Formula	Symmetry	observed	Functional	Energy of formation [eV per atom]
SrO	P63/mmc	SrO (Fm-3m): formation enthalpy = -589.1 kJ/mol (298 K)	r2SCAN meta-GGA	-2.94